[r2SCAN shifted to the HSE06 gap] Pb3ZrTi2O9 (Cm): refractive index at 589 nm for light polarized almost perpendicular to the bc plane = 2.42, refractive index n_b at 589 nm = 2.44, principal refractive index at 589 nm (axis inclined 7° to c) = 2.45
[PET-OMat-S (machine-learned potential)] Mg4ZrAg5 (P4/mmm) (remark: doubtful: it relaxed to a cell whose proportions differ from the given one's by over 8%): ΔH_f = -0.21 eV/atom
[r2SCAN] TiNbZn4 (Pmmm): net magnetization = 0.00 Bohr magnetons per atom
[PBEsol] Sc2Se2Te (Immm), (001) plane strained biaxially by +1%: direction-averaged hole mass m_h (harmonic mean) = 0.221 m₀, strain-induced change in total energy = 1.940 meV/atom, average in-plane stress (tensile positive) = 1.185 GPa
[r2SCAN] anatase TiO2, defect pair of magnesium at the titanium position and aluminum at the titanium position (remark: the host may rearrange around Al_Ti–Mg_Ti(0); the host may rearrange around Mg_Ti(+1)): E_b (energy released on pairing) for (Al_Ti-Mg_Ti)^× from Al_Ti′ + Mg_Ti^• = 1.25 eV
[HSE06] monoclinic Y2MoO6, (110) facet, a half-occupied layer of O termination above O, O, Mo, 2 O, Y, a half-occupied layer of O and Y, from the bulk band edges: E_vac − E_CBM = 5.41 eV
[r2SCAN] Sc3Au2Al (P4/mmm): interband ε_2 at 0.5 eV = 50, interband ε_2 at 0.75 eV = 34, interband ε_2 at 1 eV = 26, interband ε_2 at 1.25 eV = 22, interband ε_2 at 1.5 eV = 20, interband ε_2 at 2 eV = 15
[r2SCAN+rVV10] CrAs (Pnma) (remark: in its own antiferromagnetic order): net magnetization = 0.00 Bohr magnetons per atom [experimental value: CrAs (zincblende, F-43m): saturation moment per atom 1.5 μB (film, 300 K, epitaxial on GaAs(001), field in plane, SQUID magnetometry)]
[PBEsol] La4WAs2Te (P2/m): density of states within about 0.2 eV of the Fermi energy = 0.955 states/eV per atom, G_Hill = 29.73 GPa, Young's modulus (Voigt–Reuss–Hill average) = 77.57 GPa, Voigt-Reuss-Hill Poisson ratio ν_VRH = 0.305, longitudinal sound speed in the polycrystalline material = 3.823 km/s, polycrystalline transverse sound velocity = 2.026 km/s
[AMSET without the carriers' screening of phonons (r2SCAN's bands fitted to HSE06's, with spin-orbit coupling)] BiInGe2Te6 (R3), temperature: 900, bands: hse06, carriers: electrons, doping: 19: intrinsic electron–polar-phonon scattering rate at 900 K = 183.6 per ps, thermoelectric power from AMSET for 10¹⁹ electrons/cm³ at 900 K = -428 μV/K
[r2SCAN+rVV10 with HSE06 band edges] K2Te3 (Pnma), oxygen at the tellurium position, Wyckoff 4c, x = 0.24, y = 0.25, z = 0.79, in the chemical potential limit that most favors the defect (remark: further charges may be stable): formation energy with the Fermi level at midgap = 1.28 eV
[optB88-vdW] Bi2Te3-type In2Te3 (R-3m), sheet, 1 layer: cleavage energy E_cl = 0.44 J m⁻²